With DFT (r2SCAN), we obtain for a dilute Ta solute in alpha-MoSi2 [I4/mmm] (remark: it replaces Mo) a heat of solution at saturation of 0.42 eV and a change of volume of 3.1 Å³ per solute atom.

Calculations on the Zn0.9375Cd0.0625S0.25Se0.75/InxAl1−xP (x = 0.25) interface on a (110) Ge substrate with HSE06 + spin-orbit coupling yield a hole barrier from the first layer into the second of -0.307 eV, a computed first layer's gap of 2.33 eV and a computed second layer's gap of 2.15 eV.